Computed values

| compound | space group | theory | remark | result |
|---|---|---|---|---|
| TiAg2Rb2Se4 | C222 | PBEsol | - | unit-cell volume (Z = 2) 500.2 Å³ |
| CuNiPd | I4mm | r2SCAN | - | unit-cell volume (Z = 2) 74.33 Å³ |
| rock-salt TaC | Fm-3m | LDA | - | unit-cell volume 85.81 Å³; number of atoms in the cell 8 |
| delta-Al3Pd2 | - | PBE | - | unit-cell volume (Z = 1) 81.25 Å³ |
| Al3Ga3N5P | P1 | r2SCAN | - | unit-cell volume (Z = 1) 146.5 Å³ |
| UBaN3 | Pm-3m | PBE | - | unit-cell volume 81.75 Å³; number of formula units Z 1 |
| CdSnSe2 | P6_3mc | r2SCAN+rVV10 | - | unit-cell volume (Z = 2) 243.9 Å³; volume per atom 30.49 Å³ |
| FeNbO4 | Pnc2 | SevenNet-0 (machine-learned potential) | not the ground state | unit-cell volume 137.2 Å³; number of atoms in the cell 12 |
| V2La3O7 | I4/mmm | CHGNet 0.3.0 (machine-learned potential) | not the ground state | unit-cell volume 324.4 Å³; number of atoms in the cell 24 |
| CsTa3O6(SeO3)2 | P-3m1 | PBE | - | unit-cell volume 297.9 Å³; number of formula units Z 1; volume per atom 16.55 Å³ |
| Ti3ON2 | Immm | r2SCAN | - | unit-cell volume 115.1 Å³; number of formula units Z 2 |
| InAg2Au2 | C2/m | r2SCAN | - | unit-cell volume (10 atoms) 181.5 Å³ |